formula & symmetry & method & unit-cell volume (16 atoms) [Å³] \\
\hline
CuMn2InTe4 & I-42m & HSE06 hybrid DFT & 503.6 \\